Calculated properties

Task: estimate the PBE result for OsAl (space group P4/nmm).
Answer: total magnetization 0.00 μB per formula unit

Task: estimate the r2SCAN result for La3BeCrS7 (space group P63).
Answer: magnetic moment 0.00 μB/formula unit

Q: What does r²SCAN+rVV10 give for Sr3ScRhO6 (space group R-3c)?
A: The magnetic moment is 0.00 μB per formula unit.

Task: estimate the PBE+U result for Rb6Mn2O5 (space group C2/m).
Answer: total magnetic moment per formula unit 0.00 μB

Task: estimate the r2SCAN result for CsRh2In9 (space group P6/mmm).
Answer: total magnetic moment 0.00 μB per formula unit

Task: estimate the r2SCAN result for Ca2Cu2Ga (space group Immm).
Answer: total spin moment 0.00 μB/formula unit

Task: estimate the PBE result for Co3Pd2Ni2 (space group R3m) (remark: another spin order may be lower).
Answer: total spin moment 7.23 μB/formula unit

Q: What does r2SCAN give for CaW6O12 (space group R-3)?
A: The net moment is 0.00 μB/formula unit.

Task: estimate the r²SCAN+rVV10 result for Tl2NbI5 (space group P4/mmm).
Answer: total spin moment 0.00 μB/formula unit

Task: estimate the PBEsol result for RbNiF6 (space group R-3m) (remark: another spin order may be lower).
Answer: net magnetic moment 1.00 μB/formula unit

Task: estimate the HSE06 result for LiSrLa5Mo2Tc3O18 (space group P1).
Answer: magnetic moment per formula unit 3.0 μB

Task: estimate the LDA result for CsYMnBr6 (space group P312).
Answer: net magnetic moment 5.00 μB per formula unit

Q: What does r2SCAN give for YNi2Ga2 (space group I4/mmm)?
A: The net moment per formula unit is 0.00 μB.

Task: estimate the r2SCAN result for Li2NiMo3N6 (space group P6322) (remark: the magnetic order is undecided).
Answer: magnetic moment 1.3 μB per formula unit

Q: What does r2SCAN give for ErTmAu2 (space group P21/m) (remark: 4f moments left out)?
A: The total magnetic moment per formula unit is 0.00 Bohr magnetons.

Task: estimate the r2SCAN result for TbBeP (space group P63/mmc) (remark: 4f moments left out).
Answer: magnetic moment 0.00 μB/formula unit

Q: What does AM05+U give for CrSbF6 (space group R-3) (remark: another spin order may be lower)?
A: The total magnetic moment is 3.00 μB/formula unit.

Task: estimate the r2SCAN result for RbBaLuSeO6 (space group F-43m).
Answer: net magnetic moment 0.00 μB per formula unit

Task: estimate the r2SCAN result for anti-ThCr2Si2-type La2BiO2.
Answer: net moment 0.00 μB/formula unit

Q: What does MS2 give for ScWN3 (space group C2/c)?
A: The net moment per formula unit is 0.00 μB.

Task: estimate the vdW-DF-cx result for CsVAs2O7 (space group C2) (remark: another spin order may be lower).
Answer: magnetic moment per formula unit 2.00 μB

Task: estimate the PBE+D3(BJ) result for HfVS4 (space group P2/m).
Answer: total spin moment 1.02 μB/formula unit

Task: estimate the r2SCAN result for CeNiPd4As3 (space group Cmcm).
Answer: magnetic moment per formula unit 0.00 μB

Q: What does r2SCAN give for LiTi2S4 (space group C2/m)?
A: The total magnetic moment per formula unit is 0.00 Bohr magnetons.

Task: estimate the r2SCAN result for ScRhBi (space group P-62c).
Answer: net moment 0.00 μB/formula unit

Q: What does r2SCAN give for Mn3Si (space group Pm-3n)?
A: The total magnetic moment is 0.00 μB per formula unit.

Task: estimate the PBE result for Y3ScIn4 (space group Im-3m).
Answer: net moment per formula unit 0.00 μB

Q: What does r2SCAN give for CaPr3Ni4 (space group P-6m2) (remark: 4f moments left out; the magnetic order is undecided)?
A: The magnetic moment per formula unit is 0.00 μB.

Q: What does r2SCAN give for Mn4Co4Rh4SnSb3 (space group P4mm)?
A: The net magnetic moment is 23.01 μB/formula unit.

Task: estimate the PBE result for LuFe6Ga6 (space group Immm).
Answer: net moment 10.83 μB/formula unit

Q: What does r2SCAN give for RbK3Cu4Te4 (space group P-3m1)?
A: The total magnetic moment per formula unit is 0.00 μB.

Q: What does r2SCAN give for Tl6PoO12 (space group R-3)?
A: The total magnetic moment per formula unit is 0.00 μB.